DFT results

InIrBe4 (F-43m) | MS-B86bl | volume of the unit cell (Z = 4): 257.5 Å³
SnSiO4 (P2) | GGA-PBE | volume of the unit cell: 285.4 Å³ | number of formula units Z: 3
Al3Ta2C4 (P63/mmc) | GGA-PBEsol | volume of the unit cell (Z = 2): 199.0 Å³ | volume per atom: 11.05 Å³
iron(II) sulfide (P4/nmm) | rVV10 | volume of the unit cell: 65.60 Å³ | number of atoms in the cell: 4
thallium(I) chloride (Cmcm) | optB86b-vdW | volume of the unit cell: 240.1 Å³ | number of atoms in the cell: 8 | volume per atom: 30.01 Å³
Sc3Se2P2 (C2/m) | GGA-PBEsol | volume of the unit cell (14 atoms): 295.9 Å³
ZnAg2Ni2 (I4/mmm) | PET-OMat-S (machine-learned potential) | volume of the unit cell (Z = 2): 140.0 Å³
Hg2Cd3S5 (R3m) | r2SCAN meta-GGA | volume of the unit cell (hexagonal axes): 769.3 Å³ | number of formula units Z: 3 | volume per atom: 25.64 Å³
α-cristobalite GeO2 (P41212) | r2SCAN meta-GGA | volume of the unit cell: 176.2 Å³ | number of atoms in the cell: 12
SrRu2Ge2 (I4/mmm) | r2SCAN meta-GGA | volume of the unit cell: 192.7 Å³ | number of atoms in the cell: 10
brownmillerite tetracalcium aluminoferrite | r2SCAN+U | volume of the unit cell (36 atoms): 432.4 Å³
Ga2LaBaO6 (Fm-3m) | r2SCAN meta-GGA | volume of the unit cell (Z = 4): 487.9 Å³ | volume per atom: 12.20 Å³